r2SCAN+rVV10 gives the CuGaS2(101)/CuAlS2(101) interface, fit 2 (remark: not checked against measurements) a VBO (CuGaS2 − CuAlS2) of 0.19 eV and a CBO (CuGaS2 − CuAlS2) of -0.77 eV.
r2SCAN+rVV10 with HSE06 band edges gives the CdTe(110)/CdZnTe2(112) [zincblende (110)] interface, fit 2 (remark: not checked against measurements) a VBO (CdTe − CdZnTe2) of -0.07 eV and a CBO (CdTe − CdZnTe2) of -0.31 eV.
r2SCAN+rVV10 with HSE06 band edges predicts that the SrHCl(001)/Ba2CaWO6(001) interface has a VBO (SrHCl − Ba2CaWO6) of 0.303 eV and a CBO (SrHCl − Ba2CaWO6) of 1.10 eV.
r2SCAN+rVV10 with HSE06 band edges predicts that the KMnF3(110)/GaSb(110) interface, fit 2 has a VBO (KMnF3 − GaSb) of -3.09 eV and a CBO (KMnF3 − GaSb) of 1.37 eV.
r2SCAN+rVV10 with HSE06 band edges gives the PtS2(0001)/SrBiO3(011) interface a VBO (PtS2 − SrBiO3) of -0.52 eV and a CBO (PtS2 − SrBiO3) of -0.41 eV.
r2SCAN+rVV10 with HSE06 band edges gives the Ag2BaS2(0001)/GeSb2Te4(0001) interface a VBO (Ag2BaS2 − GeSb2Te4) of -0.480 eV and a CBO (Ag2BaS2 − GeSb2Te4) of 1.28 eV.
r2SCAN+rVV10 with HSE06 band edges predicts that the GaP(110)/AlNbO4(20-1) interface has a VBO (GaP − AlNbO4) of 2.11 eV and a CBO (GaP − AlNbO4) of -0.793 eV.
r2SCAN+rVV10 with HSE06 band edges gives R-3m CuRhO2(01-12) on Fd-3m C(111) a VBO (CuRhO2 − C) of 0.398 eV and a CBO (CuRhO2 − C) of -2.62 eV.
r2SCAN+rVV10 with HSE06 band edges predicts that the MoSe2(0001)/SnF3(110) interface has a VBO (MoSe2 − SnF3) of 2.55 eV and a CBO (MoSe2 − SnF3) of -0.02 eV.
r2SCAN+rVV10 with HSE06 band edges gives Imma NiFe2O4(100) [spinel (110)] on P-43m Cu3TaTe4(110) a VBO (NiFe2O4 − Cu3TaTe4) of -1.21 eV and a CBO (NiFe2O4 − Cu3TaTe4) of -0.33 eV.
HSE06 hybrid DFT predicts that the hexagonal GaN(10-10)/SiC(111)B (F-43m) interface (remark: this method missed its lab check) has a VBO (GaN − SiC) of -0.89 eV and a CBO (GaN − SiC) of 0.11 eV. When the interface of GaN with SiC is measured, the valence band offset is 0.48 eV (in size, (0001) face, type II, capacitance-voltage). When the interface of SiC with GaN is measured, the conduction band offset is 0.62 eV (in size, on 6H-SiC, type-II).
r2SCAN+rVV10 with HSE06 band edges predicts that the MgO(100)/LuNiSb(100) interface, fit 3 has a VBO (MgO − LuNiSb) of -4.23 eV and a CBO (MgO − LuNiSb) of 2.12 eV.
r2SCAN+rVV10 with HSE06 band edges predicts that the SnS2(0001)/Na4OI2(001) interface has a VBO (SnS2 − Na4OI2) of -1.15 eV and a CBO (SnS2 − Na4OI2) of -2.60 eV.
r2SCAN+rVV10 gives the AlAs(110)/ZnSe(110) interface a VBO (AlAs − ZnSe) of 0.49 eV. Measurements on the interface of ZnSe with AlAs find a valence band offset of 0.4 eV (AlAs's edge is the higher).
r2SCAN+rVV10 with HSE06 band edges gives the CdP2(100)/BiOF(001) interface a VBO (CdP2 − BiOF) of 2.91 eV.
r2SCAN+rVV10 with HSE06 band edges gives the cubic SrZrO3(110)/TaRuSb(110) interface a VBO (SrZrO3 − TaRuSb) of -3.65 eV and a CBO (SrZrO3 − TaRuSb) of -0.05 eV.
r2SCAN+rVV10 with HSE06 band edges gives the MnS(100)/cubic ZrO2(110) interface a VBO (MnS − ZrO2) of 2.50 eV and a CBO (MnS − ZrO2) of 0.321 eV.
r2SCAN+rVV10 with HSE06 band edges gives the P(010)/Ba2ZnN2(110) interface a VBO (P − Ba2ZnN2) of 0.447 eV and a CBO (P − Ba2ZnN2) of -0.344 eV.
r2SCAN+rVV10 with HSE06 band edges predicts that the AlP(110)/Ba2BiSbO6(10-11) interface has a VBO (AlP − Ba2BiSbO6) of -0.378 eV and a CBO (AlP − Ba2BiSbO6) of -0.814 eV.
r2SCAN+rVV10 with HSE06 band edges gives the AlInP2(100) [zincblende (110)]/cubic CdS(110) interface a VBO (AlInP2 − CdS) of 0.808 eV and a CBO (AlInP2 − CdS) of 0.885 eV.
r2SCAN+rVV10 with HSE06 band edges predicts that the Ca4Sb2O(001)/PbTe(100) interface has a VBO (Ca4Sb2O − PbTe) of 0.0517 eV and a CBO (Ca4Sb2O − PbTe) of 1.03 eV.
r2SCAN+rVV10 with HSE06 band edges predicts that R-3c AlF3(01-12) on R3m InSe(0001) has a VBO (AlF3 − InSe) of -7.84 eV and a CBO (AlF3 − InSe) of 1.78 eV.
r2SCAN+rVV10 with HSE06 band edges predicts that the SnSe2(0001)/Si(111) interface has a VBO (SnSe2 − Si) of -0.303 eV and a CBO (SnSe2 − Si) of -0.150 eV.
r2SCAN+rVV10 with HSE06 band edges gives the BaNiO3(11-20)/Ba2ZrO4(001) interface a VBO (BaNiO3 − Ba2ZrO4) of -1.39 eV and a CBO (BaNiO3 − Ba2ZrO4) of -2.80 eV.